Computed values

| Formula | Symmetry | Method | Elastic shear modulus [GPa] | Modulus of elasticity [GPa] | Poisson coefficient | Theoretical density [g/cm^3] | Bulk modulus of elasticity [GPa] | Universal elastic anisotropy index |
|---|---|---|---|---|---|---|---|---|
| AgSO4·H2O | P-1 | DFT-r2SCAN | 15.9 | 41.3 | 0.30 | 3.65 | 32.3 | 1.3 |